Calculated properties

| Formula | Symmetry | Method | Result | experiment |
|---|---|---|---|---|
| CoIrGa₂ | P4/mmm, No. 123 | r²SCAN | ΔE_hull 58 meV per atom; cohesive energy of the solid 4.70 eV per atom; electronic density of states at the Fermi level N(EF) 0.27 per eV per atom; band value of the electronic specific heat coefficient 2.52 mJ/(mol K²); theoretical density 12.69 g/cm^3; ΔEf with SOC -0.304 eV per atom | - |
| Sr₃In₃Al₂ | C2/m, No. 12 | r²SCAN | ΔE_hull 107 meV per atom; cohesive energy of the solid 2.85 eV per atom; electronic density of states at the Fermi level N(EF) 0.45 per eV per atom; band value of the electronic specific heat coefficient 8.48 mJ/(mol K²); theoretical density 4.50 g/cm^3 | - |
| Li₂FeRh₃O₈ | R3̄m, No. 166 | r²SCAN+U | ΔE_hull 32 meV per atom; electronic density of states at the Fermi level N(EF) 0.46 per eV per atom; band value of the electronic specific heat coefficient 15.3 mJ/(mol K²); theoretical density 5.54 g/cm^3 | - |
| Sc₂Mg₂Au₃ | R3̄m, No. 166 | r²SCAN | ΔE_hull 94 meV per atom; cohesive energy of the solid 3.74 eV per atom; electronic density of states at the Fermi level N(EF) 0.58 per eV per atom; band value of the electronic specific heat coefficient 9.66 mJ/(mol K²); theoretical density 8.46 g/cm^3; ΔEf with SOC -0.669 eV per atom | - |
| Ba₃Ag₂Sn₂ | C2/m, No. 12 | r²SCAN | ΔE_hull 52 meV per atom; cohesive energy of the solid 3.18 eV per atom; electronic density of states at the Fermi level N(EF) 0.57 per eV per atom; band value of the electronic specific heat coefficient 9.52 mJ/(mol K²); theoretical density 5.75 g/cm^3; ΔEf with SOC -0.558 eV per atom | - |
| La₅PdAg₂ | Pbam, No. 55 | r²SCAN | ΔE_hull 49 meV per atom; cohesive energy of the solid 4.00 eV per atom; electronic density of states at the Fermi level N(EF) 1.10 per eV per atom; band value of the electronic specific heat coefficient 20.64 mJ/(mol K²); theoretical density 7.09 g/cm^3 | - |
| NbNi₄Pd | F4̄3m, No. 216 | r²SCAN | ΔE_hull 0.0 meV per atom; cohesive energy of the solid 5.14 eV per atom; electronic density of states at the Fermi level N(EF) 0.51 per eV per atom; band value of the electronic specific heat coefficient 7.26 mJ/(mol K²); theoretical density 9.90 g/cm^3 | - |
| ScPd | Cmcm, No. 63 | r²SCAN | ΔE_hull 35 meV per atom; cohesive energy of the solid 4.94 eV per atom; electronic density of states at the Fermi level N(EF) 0.67 per eV per atom; band value of the electronic specific heat coefficient 3.14 mJ/(mol K²); theoretical density 6.76 g/cm^3 | ScPd (CsCl type, Pm-3m): Sommerfeld coefficient 3.68 mJ/(mol K²) |